DFT results

Calculations on the (001) surface of Pb5Sn2Se7 in C2/m (9.5 Å film) with DFT-PBEsol yield a surface ionization potential of 4.56 eV.
Calculations on the (101̄0) Ba2 H6 Mg1 surface in P3̄m1 (terminated by BaH over 2 H, from the bulk band edges) with DFT-r2SCAN yield a surface ionization potential of 3.25 eV.
With r2SCAN+rVV10, we obtain for the (401̄) In1 S1 Sb1 surface in C2/m (terminated by Sb over In, from the bulk band edges) a surface ionization potential of 5.22 eV.
Calculations on the (100) Ba4 In6 O13 surface in Iba2 (terminated by half a plane of O over O, from the bulk band edges) with DFT-r2SCAN yield a surface ionization potential of 5.43 eV.
Calculations on the (001) N2 Te1 Th2 surface in I4/mmm with r2SCAN+rVV10 yield a surface ionization potential of 6.00 eV.
With DFT-HSE06, we obtain for the (131) Cr1 Mg5 S6 surface in C2/m (terminated by Cr1 Mg5 S6 over Cr1 Mg5 S6, from the bulk band edges) a surface ionization potential of 4.50 eV.
Calculations on the (001) Hf4 N9 Rb1 Ta2 surface in Cmcm with DFT-r2SCAN yield a surface ionization potential of 3.20 eV.
Calculations on the (110) B1 Cs3 P2 surface in C2/c (slab thickness = 6.6 Å) with DFT-r2SCAN yield a surface ionization potential of 2.31 eV.
Calculations on the (001) surface of BaNbF7 in P21/m (ending in F over F, from the bulk band edges) with DFT-r2SCAN yield a surface ionization potential of 9.80 eV.
Calculations on the (010) ordered Sr₀.₅Ca₀.₅TiO₃ surface in Pmc2₁ (terminated by 2 O over O, from the bulk band edges) with DFT-r2SCAN yield a surface ionization potential of 6.33 eV.
Calculations on the (010) ordered Hg₀.₂₅Zn₀.₇₅Te surface in Pmn2₁ with DFT-r2SCAN yield a surface ionization potential of 5.32 eV.
Calculations on the (011̄) γ-copper(II) molybdate surface (terminated by 3 O over O, from the bulk band edges) with DFT-r2SCAN yield a surface ionization potential of 6.23 eV.
With r2SCAN+rVV10, we obtain for the (210) surface of HgCdTe2 in Pna21 a surface ionization potential of 5.42 eV.
With DFT-HSE06, we obtain for the (101̄) Na1 O4 Rb3 Ti1 surface in P2₁/c (terminated by Na over Rb, from the bulk band edges) a surface ionization potential of 4.72 eV.
Calculations on the (001) double perovskite Sr₂CaTeO₆ surface (terminated by O over 2 Sr, from the bulk band edges) with DFT-HSE06 yield a surface ionization potential of 5.64 eV.
With DFT-r2SCAN, we obtain for the (010) ordered Hg₀.₅Zn₀.₅S₀.₂₅Te₀.₇₅ surface in Cm (slab thickness = 10.8 Å) a surface ionization potential of 5.43 eV.
Calculations on the (110) surface of CuRhSnS4 in Imma (ending in half a plane of Cu over S, from the bulk band edges) with DFT-HSE06 yield a surface ionization potential of 6.04 eV.
Calculations on the (010) O4 Sn1 Ti1 surface in Cmmm (terminated by O over TiSnO₂, from the bulk band edges) with DFT-r2SCAN yield a surface ionization potential of 7.50 eV.
Calculations on the (112̄0) I6 K1 Mn1 Sb1 surface in P312 (slab thickness = 7.6 Å) with DFT-r2SCAN yield a surface ionization potential of 6.35 eV.
With r2SCAN+rVV10, we obtain for the (01-18) surface of CdInPS in R3m (ending in CdInPS over CdInPS, from the bulk band edges) a surface ionization potential of 5.61 eV.
Calculations on the (110) surface of Ca2Ni3O8 in C2/m (15.0 Å film) with BEEF-vdW yield a surface ionization potential of 5.44 eV.
Calculations on the (111̄) Te8 Ti5 surface in C2/m with DFT-r2SCAN yield a surface ionization potential of 4.79 eV.
With r2SCAN+D3(BJ), we obtain for As(Se) (next to 1 Mo and 2 Re) in a sheet of Mo1 Re1 Se6 Ta1 (sublattice concentration 1/18) (remark: doubtful) an ionization potential of 5.46 eV.
Calculations on the (100) Ac1 H1 O2 surface in P2₁ (slab thickness = 12.7 Å) with MS2 yield a surface ionization potential of 4.55 eV.